compound	symmetry	theory	plasma frequency along the a axis [eV]	plasma energy ħω_p in the b direction [eV]	ħω_p,c [eV]
WTa	No. 74	r²SCAN	7.2	7.0	5.7